ordered AuTe₀.₅S₀.₅ (space group Cm), evaluated at temperature T = 300 K; r2SCAN+rVV10; a-axis phonon thermal conductivity κph 1.9 W/(m·K); lattice thermal conductivity along [010] 9.3 W/(m·K); c-axis phonon thermal conductivity kph 4.9 W/(m·K)
Nb₂BaO₆ (space group C2/m), evaluated at temperature T = 600 K; r2SCAN; a-axis phonon thermal conductivity κph 1.8 W/(m·K); lattice thermal conductivity along [010] 2.7 W/(m·K); c-axis phonon thermal conductivity kph 1.3 W/(m·K)
La2HfO5 (space group Pnma), at 300 K; r2SCAN; phonon thermal conductivity 1.8 W/(m·K); isotopically pure lattice thermal conductivity 1.8 W/(m·K); lattice contribution to the thermal conductivity with 100 nm grains 1.4 W/(m·K); lattice contribution to the thermal diffusivity 0.80 mm²/s; constant-volume heat capacity 2.21 MJ/(m³ K); specific-heat-weighted anharmonic phonon linewidth in percent of frequency 6.9
Mg₂Cs₃Cl₇ (space group I4/mmm), evaluated at temperature T = 300 K; r2SCAN+rVV10; a-axis phonon thermal conductivity κph 1.5 W/(m·K); lattice thermal conductivity along [010] 1.5 W/(m·K); c-axis phonon thermal conductivity kph 0.58 W/(m·K)
AlAuSe₂ (space group Ibam), evaluated at temperature T = 300 K; r2SCAN+rVV10; a-axis phonon thermal conductivity κph 3.9 W/(m·K); lattice thermal conductivity along [010] 1.2 W/(m·K); c-axis phonon thermal conductivity kph 6.4 W/(m·K)
Ba2Fe2O5 (space group Imma), at 300 K; r2SCAN+U; a-axis phonon thermal conductivity κph 2.8 W/(m·K); lattice thermal conductivity along [010] 1.5 W/(m·K); c-axis phonon thermal conductivity kph 1.8 W/(m·K)
TlIO₄ (space group I4₁/a), evaluated at temperature T = 300 K; r2SCAN; phonon thermal conductivity 0.68 W/(m·K); isotopically pure lattice thermal conductivity 0.68 W/(m·K); lattice contribution to the thermal conductivity with 100 nm grains 0.61 W/(m·K); lattice contribution to the thermal diffusivity 0.38 mm²/s; constant-volume heat capacity 1.81 MJ/(m³ K); specific-heat-weighted anharmonic phonon linewidth in percent of frequency 7.8
cuspidine-type Ga₂Gd₄O₉, evaluated at temperature T = 600 K; r2SCAN; a-axis phonon thermal conductivity κph 1.7 W/(m·K); lattice thermal conductivity along [010] 1.5 W/(m·K); c-axis phonon thermal conductivity kph 1.4 W/(m·K)
Ti₃O₃N₂ (space group Cmcm), evaluated at temperature T = 300 K; r2SCAN; a-axis phonon thermal conductivity κph 10 W/(m·K); lattice thermal conductivity along [010] 8.8 W/(m·K); c-axis phonon thermal conductivity kph 11 W/(m·K)
Ba2FeTaO6 (space group Fm-3m), at 600 K; r2SCAN+U; phonon thermal conductivity 3.6 W/(m·K); isotopically pure lattice thermal conductivity 3.6 W/(m·K); lattice contribution to the thermal conductivity with 100 nm grains 3.1 W/(m·K); lattice contribution to the thermal diffusivity 1.2 mm²/s; constant-volume heat capacity 2.93 MJ/(m³ K); specific-heat-weighted anharmonic phonon linewidth in percent of frequency 4.9
PbGeP₂O₈ (space group C2/c), evaluated at temperature T = 300 K; r2SCAN; a-axis phonon thermal conductivity κph 1.0 W/(m·K); lattice thermal conductivity along [010] 2.0 W/(m·K); c-axis phonon thermal conductivity kph 1.5 W/(m·K)
Nd₂BaO₄ (space group Pnma), evaluated at temperature T = 300 K; r2SCAN; phonon thermal conductivity 3.0 W/(m·K); isotopically pure lattice thermal conductivity 3.0 W/(m·K); lattice contribution to the thermal conductivity with 100 nm grains 2.3 W/(m·K); lattice contribution to the thermal diffusivity 1.4 mm²/s; constant-volume heat capacity 2.10 MJ/(m³ K); specific-heat-weighted anharmonic phonon linewidth in percent of frequency 3.5